DFT results

| compound | symmetry | theory | net magnetic moment [μB per formula unit] |
|---|---|---|---|
| ZnMo2O4 | P1, no. 1 | r2SCAN+U | 0.00 |